Simulation summary

Y3SbO3 (C2/m), 121Sb Mössbauer spectrum by DFT (r2SCAN) => antimony isomer shift referenced to InSb 1.46 mm/s, Sb quadrupole coupling constant -1.52 mm/s, antimony electric field gradient (Vzz) 3.47 ×10²¹ V/m², EFG asymmetry parameter η at the Sb site 0.22
SbO2H5F6 (P-1, no. 2), Mössbauer signal from 121Sb nuclei by r2SCAN+rVV10 => antimony isomer shift referenced to InSb 10.05 mm/s, Sb quadrupole coupling constant -0.90 mm/s, antimony electric field gradient (Vzz) 2.06 ×10²¹ V/m², EFG asymmetry parameter η at the Sb site 0.55